Calculated properties

r2SCAN+rVV10 run on orthorhombic GaInSe3 (space group #36) finished: In-site V_zz = 2.79 ×10²¹ V/m², asymmetry parameter η of the In EFG tensor = 0.65, magnitude of C_Q(In) = 52.1 MHz, position of the highest-frequency peak in the indium NQR spectrum = 8.38 MHz, Ga-site V_zz = 3.30 ×10²¹ V/m², asymmetry parameter η of the Ga EFG tensor = 0.86